Simulation summary

BiMnO2F (Cc, no. 9) by r2SCAN+rVV10 -> unit cell volume 279.2 Å³, number of atoms in the cell 20
InGa3P2Sb2 (I-4m2, no. 119) by PET-OMat-S (machine-learned potential) -> cell volume V 858.2 Å³, number of formula units Z 4, volume per atom 26.82 Å³
TaSnSe2 (tantalum tin selenide) (P-6m2, no. 187) by HSE06 -> volume of the unit cell (Z = 1) 93.27 Å³
Ru3Ge (I-4) by r²SCAN -> conventional cell volume (Z = 8) 449.3 Å³